Computed values

At the PBEsol+DMFT at 600 K level, I₈Tl₆V in I4/mmm (double counting: following, kelvin: 600) shows a relative spectral weight of the magnetic ions at the poorer edge of that gap of 39 %.

According to PBEsol+DMFT at 600 K, FeNa₂O₄Ru in P2/m (double counting: following, kelvin: 600) has a relative spectral weight of the magnetic ions at the poorer edge of that gap of 0.0 %.

According to PBEsol+DMFT at 600 K, beta-manganese selenide has a relative spectral weight of the magnetic ions at the poorer edge of that gap of 0.0 %.